| crystal | symmetry | method | calculated gap between occupied and unoccupied bands at the sampled k-points (may overestimate the band gap, reported as 0 below 0.1 eV) [eV] |
|---|---|---|---|
| Mn3CdTeO8 | Fdd2 | PBE+U | 0.38 |